DFT results

[r2SCAN+rVV10] Ba2Pt3AgSb4 (No. 115): electronic density of states N(EF) with SO coupling = 0.45 per eV per atom
[r²SCAN] Mg2RhAu3 (No. 6): electronic density of states N(EF) with SO coupling = 0.44 per eV per atom
[r²SCAN] SrIrZn2Ga (P4/mmm): electronic density of states N(EF) with SO coupling = 0.33 per eV per atom
[r²SCAN] GdHgSbO (No. 129): electronic density of states N(EF) with SO coupling = 0.17 per eV per atom
[r²SCAN] Nb3WIr4 (Pmmm): electronic density of states N(EF) with SO coupling = 0.69 per eV per atom, binding energy per atom relative to free atoms (SOC included) = 7.04 eV atom⁻¹
[r²SCAN] CoNiIr2 (No. 119): electronic density of states N(EF) with SO coupling = 0.81 per eV per atom, binding energy per atom relative to free atoms (SOC included) = 5.48 eV atom⁻¹
[r²SCAN] Sc4RuBi (C2/c): electronic density of states N(EF) with SO coupling = 0.78 per eV per atom
[r²SCAN] ScHfAu4 (No. 12): electronic density of states N(EF) with SO coupling = 0.18 per eV per atom